Simulation summary

Calculations on Hf2InC MAX phase in P63/mmc with r²SCAN yield a unit cell volume of 140.2 Å³ and a number of formula units Z of 2.

Calculations on NpCo2Si2 in I4/mmm with r²SCAN (remark: not the ground state) yield a unit cell volume of 145.8 Å³, a number of formula units Z of 2 and a volume per atom of 14.58 Å³.

With r²SCAN, we obtain for Sc₂Ni₃Si₄ in Cmce, No. 64 a unit cell volume of 483.1 Å³ and a number of formula units Z of 4.

With GGA-PBEsol, we obtain for MnAuZn₂ in P4/mmm, No. 123 a unit cell volume of 56.34 Å³ and a number of formula units Z of 1.

With GGA-PBEsol, we obtain for Ag₄Zn₂TiGeSe₈ in C2, No. 5 a unit cell volume of 773.8 Å³, a number of atoms in the cell of 32 and a volume per atom of 24.18 Å³.

Calculations on Ba2AgCoS4 in P21/m with r²SCAN+rVV10 yield a unit cell volume of 387.2 Å³ and a number of formula units Z of 2.

With r²SCAN, we obtain for Na2CdZnF6 in R3 a unit cell volume (hexagonal axes) of 392.7 Å³ and a number of atoms in the cell of 30.

Calculations on InGaAs₂ in Pna2₁, No. 33 with r²SCAN+rVV10 yield a unit cell volume (16 atoms) of 402.1 Å³.

Calculations on La2SbTe in Cmme with PET-MAD-S 1.6 (machine-learned potential) yield a unit cell volume (32 atoms) of 1108 Å³.

Calculations on CdZn₄Se₄Te in Imm2, No. 44 with r²SCAN yield a unit cell volume (20 atoms) of 499.5 Å³ and a volume per atom of 24.98 Å³.

With r²SCAN+rVV10, we obtain for Sn₃GeS₈ in P4̄, No. 81 a unit cell volume of 314.2 Å³, a number of formula units Z of 1 and a volume per atom of 26.18 Å³.

Calculations on L12 AuCu₃ in Pm3̄m, No. 221 with GGA-PBEsol yield a unit cell volume (4 atoms) of 51.13 Å³.

With PET-OMat-S (machine-learned potential), we obtain for Si₂CGe in Pmn2₁, No. 31 a unit cell volume of 120.5 Å³ and a number of formula units Z of 2.

Calculations on Ba3Hf2O7 in I4/mmm with PBE0 yield a unit cell volume (Z = 2) of 379.0 Å³.

With r²SCAN+rVV10, we obtain for Ge6SiTe7 in R-3 a unit cell volume (hexagonal axes, Z = 6) of 2365 Å³.

With MACE-MPA-0 (machine-learned potential), we obtain for Ni₅PtSi₃ in Amm2, No. 38 a unit cell volume (18 atoms) of 215.5 Å³.

Calculations on Ga₂AlPAs₂ in Imm2, No. 44 with r²SCAN yield a unit cell volume (12 atoms) of 263.3 Å³ and a volume per atom of 21.94 Å³.

Calculations on Y7ScO12 in Pm with MACE-MPA-0 (machine-learned potential) yield a unit cell volume of 261.0 Å³ and a number of atoms in the cell of 20.

With GGA-PBEsol, we obtain for Mn3Ge in Pm-3n a unit cell volume of 89.33 Å³ and a number of formula units Z of 2.

With HSE06+D3, we obtain for BNH₅Br in Cmc2₁, No. 36 a unit cell volume (32 atoms) of 352.1 Å³.

Calculations on NbV₃Ni₈ in Immm, No. 71 with r²SCAN yield a unit cell volume (Z = 2) of 281.4 Å³.

Calculations on CsGeSbS₄ in P2₁, No. 4 with GGA-PBE yield a unit cell volume of 440.6 Å³ and a number of formula units Z of 2.

With r²SCAN, we obtain for CuGaTeSe in Cc, No. 9 a unit cell volume of 391.5 Å³ and a number of formula units Z of 4.

With MACE-MPA-0 (machine-learned potential), we obtain for CoAuB2 in Amm2 a unit cell volume (Z = 2) of 80.73 Å³ and a volume per atom of 10.09 Å³.